DFT results

NiAgAl5 (R3m) by GGA-PBEsol -> cell volume V (hexagonal axes) 319.7 Å³, number of formula units Z 3
Sr4Pb4S4TeSe3 (R3m, no. 160) by GGA-PBEsol -> cell volume V (hexagonal axes) 1364 Å³, number of formula units Z 3
Au2InSn2Si3 (Pmma, no. 51) by r²SCAN -> cell volume V (16 atoms) 371.0 Å³
MnP-type nickel monogermanide by LDA -> cell volume V 101.3 Å³, number of formula units Z 4